Within r2SCAN meta-GGA, GdCo₉Si₄ in I4/mcm is found to have an electrons per atom (filled shells, Si 3p) of 3.1 and a band centre from the Fermi level (filled shells, Si 3p) of -4.42 eV.
Within r²SCAN+U+rVV10, KCrVBr₆ in P3̄1c is found to have an electron mass (in the ab plane) of 15 m_e and an electron mass (along c) of 14 m_e.
Within r2SCAN meta-GGA, VWRu₂ in P4/mmm is found to have an interband ε2 (0.5 eV) of 31, an interband ε2 (0.75 eV) of 34, an interband ε2 (1 eV) of 50, an interband ε2 (1.25 eV) of 66, an interband ε2 (1.5 eV) of 53 and an interband ε2 (2 eV) of 38.
Within r2SCAN meta-GGA, a neutral Ge-on-Si antisite (site 1 of 8) in SnGe5Si8 in R3m (42-atom cell) is found to have a density of states within about 0.4 eV of the Fermi level of 0.076 states/eV per atom.
Within HSE06 hybrid DFT, Mg₂BN₂Br in C2/c is found to have a calculated band gap of 4.64 eV.
MgCrZn₄ in F4̄3m was studied in r2SCAN meta-GGA, where its states at the Fermi level per eV per atom of its element (Cr 3d) equals 0.36 and its states at the Fermi level per eV per atom of its element (Zn 3d) equals 0.005.
Within r2SCAN meta-GGA, the (001) surface of CaFe2Si2 in I4/mmm (ending in Ca over Si) is found to have a work function of 2.66 eV.
The (110) surface of V6Si5 in Ibam (ending in Si over Si and Si) was studied in r2SCAN meta-GGA, where its outer atoms move out from slab middle (Si) equals -0.02 Å.
Interstitial S in Zn3P2S8 in P-4n2 was studied in r²SCAN with HSE06 band edges (remark: further charges may be stable), where its zero phonon line (electron capture at charge +2) equals 2.88 eV, its relaxation energy (electron capture at charge +2) equals 1.44 eV, its mean phonon energy (electron capture at charge +2) equals 29 meV, its classical barrier to nonradiative capture (electron capture at charge +2) equals 0.36 eV, its emission peak if radiative (electron capture at charge +2) equals 1.44 eV and its emission width at 300 K (electron capture at charge +2) equals 0.68 eV.
Within r2SCAN meta-GGA, Ag₂PS₃ in P2₁2₁2₁ is found to have an elastic constant (C44) of 15.7 GPa, an elastic constant (C55) of 10.1 GPa and an elastic constant (C66) of 14.2 GPa.
A neutral O vacancy in Ba7SrTi8O24 in I4mm (site 8d at 0.25 0 0.87, O-rich) was studied in r2SCAN meta-GGA, where its unrelaxed formation energy equals 6.37 eV and its change of net moment equals 0.0 μB.
Within r2SCAN meta-GGA, Zr₂Pd₅Pt in Pbam is found to have a plasma frequency of 2.49 eV, a rms Fermi velocity of 4.02 ×10⁵ m/s, a resistivity times mean free path of 42.4 ×10⁻¹⁶ Ω m², a lowest plasma frequency of 2.45 eV, a highest plasma frequency of 2.52 eV and a resistivity times mean free path along best axis of 39.9 ×10⁻¹⁶ Ω m².
Within r²SCAN+rVV10 shifted to the HSE06 gap, Ba2Pa(SH)S4 in Cmc21 is found to have a calculated onset above band gap of 0.24 eV, an onset of direct absorption at 10 per μm of 2.99 eV, a direct absorption at 589 nm of 0.00 per μm and an efficiency of an ideal solar cell 0.5 μm thick by direct absorption of 9.5 %.
Gd₅Si₃ in contact with silicon(111), with Sc segregated at the interface was studied in r2SCAN meta-GGA, where its interface energy equals -0.22 J/m².
Rh₆Ga₅Al in Immm was studied in r2SCAN meta-GGA, where its electrons per atom (filled shells, Rh 4d) equals 8.4, its band centre from the Fermi level (filled shells, Rh 4d) equals -3.39 eV, its electrons per atom (filled shells, Ga 4s) equals 1.0, its band centre from the Fermi level (filled shells, Ga 4s) equals -8.45 eV, its electrons per atom (filled shells, Ga 4p) equals 2.1 and its band centre from the Fermi level (filled shells, Ga 4p) equals -5.02 eV.
WCr₂B₄ in Immm was studied in r2SCAN meta-GGA, where its states at the Fermi level per eV per atom of its element (W 5d) equals 0.36, its states at the Fermi level per eV per atom of its element (Cr 3d) equals 0.67 and its states at the Fermi level per eV per atom of its element (B 2p) equals 0.070.